Computed values

When Co7Pt [#225] (+1% biaxial strain in the (001) plane) is calculated with DFT-LDA, the D(E) averaged from about 0.2 eV below to about 0.2 eV above E_F is 1.254 states/eV per atom, the spin polarization around the Fermi energy is -65.74 % and the maximum local spin moment is 1.739 μ_B.
When LaAuMn2 [#160] is calculated with AM05 (remark: not the ground state), the D(E) averaged from about 0.2 eV below to about 0.2 eV above E_F is 1.010 states/eV per atom, the Fermi-surface average of v_F is 2.089 10⁵ m/s, the spin polarization around the Fermi energy is -50.83 % and the maximum local spin moment is 3.750 μ_B.
We ran vdW-DF2 on NbTiGe [#139] and found that its D(E) averaged from about 0.2 eV below to about 0.2 eV above E_F is 0.673 states/eV per atom.
We ran r²SCAN+SOC on Ti6Si2C [#189] and found that its D(E) averaged from about 0.2 eV below to about 0.2 eV above E_F is 0.363 states/eV per atom.
We ran r²SCAN+D3(BJ)-ATM on HfVS2Se2 [#8] and found that its D(E) averaged from about 0.2 eV below to about 0.2 eV above E_F is 0.286 states/eV per atom, its spin polarization around the Fermi energy is 67.97 % and its maximum local spin moment is 1.341 μ_B.
We ran AM05 on Mn2Ga2Ge [#164] and found that its D(E) averaged from about 0.2 eV below to about 0.2 eV above E_F is 0.631 states/eV per atom, its spin polarization around the Fermi energy is 30.53 % and its maximum local spin moment is 1.900 μ_B.
When MgY3S [#221] is calculated with HSE06 hybrid DFT, the D(E) averaged from about 0.2 eV below to about 0.2 eV above E_F is 0.498 states/eV per atom, the G_H is 42.37 GPa, the Hill-averaged Young's modulus is 103.6 GPa, the elastic tensor component C11 is 147.5 GPa, the elastic tensor component C12 is 19.49 GPa and the elastic tensor component C44 is 31.95 GPa.
We ran DFT-LDA on Ti3S4Te2 [#164] and found that its D(E) averaged from about 0.2 eV below to about 0.2 eV above E_F is 0.418 states/eV per atom.
When Fe4Ir2GaGe [#115] is calculated with PBEsol+SOC, the D(E) averaged from about 0.2 eV below to about 0.2 eV above E_F is 0.565 states/eV per atom, the maximum local spin moment is 2.772 μ_B and the highest atom-resolved orbital moment m_L in absolute value is 0.087 μ_B.
When Hf4In2BN(10-10) [#164] (11.5 Å film) is calculated with r2SCAN meta-GGA, the D(E) averaged from about 0.2 eV below to about 0.2 eV above E_F is 0.556 states/eV per atom.
We ran r2SCAN meta-GGA on Ti6In2N [#164] and found that its D(E) averaged from about 0.2 eV below to about 0.2 eV above E_F is 1.079 states/eV per atom.
When Hf2ZrRuN4 [#99] is calculated with rVV10, the D(E) averaged from about 0.2 eV below to about 0.2 eV above E_F is 0.385 states/eV per atom.
When AlW7 [#123] is calculated with LDA (VWN), the D(E) averaged from about 0.2 eV below to about 0.2 eV above E_F is 0.597 states/eV per atom.
We ran r²SCAN+rVV10 on B2 NiHf [Pm-3m] and found that its D(E) averaged from about 0.2 eV below to about 0.2 eV above E_F is 0.816 states/eV per atom and its Fermi-surface average of v_F is 5.056 10⁵ m/s.
We ran HSE06 hybrid DFT on Ca3Zn2Ga [#123] (+1% biaxial strain in the (100) plane, other dimensions held) and found that its D(E) averaged from about 0.2 eV below to about 0.2 eV above E_F is 0.499 states/eV per atom, its energy relative to the unstrained structure is 1.199 meV atom⁻¹ and its average in-plane stress (tensile positive) is 0.746 GPa.
When BaInAlGe2 [P3m1] is calculated with DFT (PBEsol), the D(E) averaged from about 0.2 eV below to about 0.2 eV above E_F is 0.137 states/eV per atom, the G_H is 25.41 GPa, the Hill-averaged Young's modulus is 65.36 GPa, the elastic tensor component C11 is 97.72 GPa, the elastic tensor component C12 is 31.57 GPa and the elastic tensor component C13 is 28.20 GPa.
When TiRu2RhAl2 [#99] is calculated with r²SCAN+rVV10, the D(E) averaged from about 0.2 eV below to about 0.2 eV above E_F is 0.314 states/eV per atom.
When D03 Cu3Al is calculated with AM05, the D(E) averaged from about 0.2 eV below to about 0.2 eV above E_F is 0.264 states/eV per atom and the Fermi-surface average of v_F is 11.88 10⁵ m/s.
When Au4In2Sb(10-11) [#166] (9.3 Å film) is calculated with OFR2 (remark: doubtful: the cells may differ in a second way, such as a distortion that only some of them made, so their differences needn't come from the stated change), the D(E) averaged from about 0.2 eV below to about 0.2 eV above E_F is 0.386 states/eV per atom.
When Sc2TiTe4 [#65] (on the lattice of Sc2HfTe4) is calculated with HSE12, the D(E) averaged from about 0.2 eV below to about 0.2 eV above E_F is 0.179 states/eV per atom, the spin polarization around the Fermi energy is 59.72 % and the maximum local spin moment is 1.462 μ_B.
When ScTiP2 [R-3m] is calculated with DFT-LDA, the D(E) averaged from about 0.2 eV below to about 0.2 eV above E_F is 0.532 states/eV per atom and the Fermi-surface average of v_F is 4.198 10⁵ m/s.
When MoPt5 [#65] is calculated with BLYP+SOC, the D(E) averaged from about 0.2 eV below to about 0.2 eV above E_F is 1.085 states/eV per atom.
When La2BiO2 [I4/mmm] is calculated with WC, the D(E) averaged from about 0.2 eV below to about 0.2 eV above E_F is 0.158 states/eV per atom.
When RhSn2 [#225] is calculated with vdW-DF3-opt2, the D(E) averaged from about 0.2 eV below to about 0.2 eV above E_F is 0.411 states/eV per atom, the Fermi-surface average of v_F is 7.974 10⁵ m/s, the G_H is 30.58 GPa, the Hill-averaged Young's modulus is 83.69 GPa, the elastic tensor component C11 is 151.6 GPa and the elastic tensor component C12 is 83.17 GPa.